Calculated properties

DFT (r2SCAN) predicts that CaIn3 (P63/mmc, no. 194) has a cell volume V (Z = 2) of 207.3 Å³ and a volume per atom of 25.91 Å³. PET-OMat-S (machine-learned potential) predicts that α-CuInSe2 has a conventional cell volume of 405.7 Å³, a number of atoms in the cell of 16 and a volume per atom of 25.36 Å³. DFT (PBEsol) predicts that Mg2ZrSiO6 (Pmm2, no. 25) has a conventional cell volume of 118.7 Å³ and a number of atoms in the cell of 10. hybrid DFT (HSE06) gives Mg4Ti3O10 (C2, no. 5) a unit cell volume of 1489 Å³ and a number of atoms in the cell of 136. DFT (r2SCAN) predicts that MoCoSi (Cmcm, no. 63) has a volume of the unit cell of 287.8 Å³ and a number of formula units Z of 8. PET-OMat-S (machine-learned potential) gives AgYTe2 (R3m, no. 160) a unit cell volume (hexagonal axes, 12 atoms) of 463.1 Å³. DFT (PBEsol) predicts that PtPdSi (I-4m2, no. 119) has a conventional cell volume (Z = 2) of 90.96 Å³ and a volume per atom of 15.16 Å³. r2SCAN+D3(BJ) gives C12H8AgN5O3 (C2) a unit cell volume of 617.9 Å³ and a number of atoms in the cell of 58.